[HSE06] K3LiGeO4 [P21/c, #14]: computed direct band gap = 5.22 eV
[r2SCAN] NaBa2OsO6 [Fm-3m, #225]: L* value = 56, colour parameter a* = -1, CIELAB yellow-blue coordinate b* = -8, C* = 8
[r2SCAN] Ir3NiAu [P2/m], 1 + 1 superlattice (remark: doubtful: two programs disagree under PBEsol): total magnetic moment per atom = 0.25 μ_B/atom
[r2SCAN] Ni4RuGa5 [P4/mmm, #123]: L* value = 74, colour parameter a* = -1, CIELAB yellow-blue coordinate b* = 10, C* = 10
[HSE06] CsZnScTe2Se [Cmcm, #63]: computed band gap = 1.82 eV
[r2SCAN+rVV10] AuPuBr6 [C2/m]: effective hole mass m_h parallel to [101] = 0.68 m₀, b-axis hole mass m_h,b = 2.2 m₀
[r2SCAN] Rh3Zn5 [Cmmm, #65]: Im ε_inter at ħω = 3 eV = 9.1, Im ε_inter at ħω = 5 eV = 10
[r2SCAN+D3(BJ)] alpha-diantimony tritelluride, uniaxially strained by +0.8% along [1-100]: lowest optical phonon frequency at Γ (imaginary shown as negative) = 47.68 cm-1
[r2SCAN+rVV10] Ba2IrPdN [P4/mmm, #123]: computed band gap = 0.00 eV
[r2SCAN] Nd3NiGaS7 [P63, #173]: hole effective mass in the ab plane = 2.2 m₀, hole effective mass along c = 4.4 m₀
[r2SCAN] SiAs [I4mm]: lowest optical phonon frequency at Γ (imaginary shown as negative) = 224.0 cm-1, e-ph resistivity at 300 K (I ∥ ab) = 4.201 μΩ cm, e-ph resistivity at 300 K (I ∥ c) = 30.17 μΩ cm, EPC constant λ = 0.325, electronic MFP λ_e (T = 300 K) = 20.29 nm
[r2SCAN] TlPr2MnTe5 [P2/c, #13]: theoretical density = 6.56 g/cm^3, E_hull (compound itself excluded from the hull) = 62 meV/atom, electronic DOS g(E_F) = 0.07 per eV per atom